With r²SCAN, we obtain for Ti₉InAl₂ (space group P4/mmm) a mean Bader charge on titanium atoms of 0.48 e, a mean Bader charge on indium atoms of -1.63 e and a mean Bader charge on aluminum atoms of -1.34 e.
With r²SCAN, we obtain for Zr₃SiC₂ (space group P6₃/mmc) a mean Bader charge on zirconium atoms of 1.80 e, a mean Bader charge on silicon atoms of -1.21 e and a mean Bader charge on carbon atoms of -2.09 e.
Calculations on LaCoAl₄ (space group Pmma) with r²SCAN yield a mean Bader charge on lanthanum atoms of 1.23 e, a mean Bader charge on cobalt atoms of -4.18 e and a mean Bader charge on aluminum atoms of 0.74 e.
Calculations on Mn₇B₃ (space group P6₃mc) with r²SCAN yield a mean Bader charge on manganese atoms of 0.47 e and a mean Bader charge on boron atoms of -1.10 e.
With r²SCAN+rVV10, we obtain for Cs₂PtBr₂F₄ (space group I4/mmm) a mean Bader charge on cesium atoms of 0.90 e, a mean Bader charge on platinum atoms of 1.53 e, a mean Bader charge on bromine atoms of -0.36 e and a mean Bader charge on fluorine atoms of -0.65 e.
With r²SCAN, we obtain for Ag₃(NO₃)₂(SCN) (space group P-1) a mean Bader charge on silver atoms of 0.70 e, a mean Bader charge on carbon atoms of 0.60 e, a mean Bader charge on nitrogen atoms of 0.14 e, a mean Bader charge on sulfur atoms of 0.22 e and a mean Bader charge on oxygen atoms of -0.56 e.
Calculations on Ti₂Pd₃Al (space group Cmmm) with r²SCAN yield a mean Bader charge on titanium atoms of 1.31 e, a mean Bader charge on palladium atoms of -1.50 e and a mean Bader charge on aluminum atoms of 1.89 e.
With r²SCAN+rVV10, we obtain for TaNb3Te8 (space group P-6m2) a mean Bader charge on tantalum atoms of 1.30 e, a mean Bader charge on niobium atoms of 1.21 e and a mean Bader charge on tellurium atoms of -0.61 e.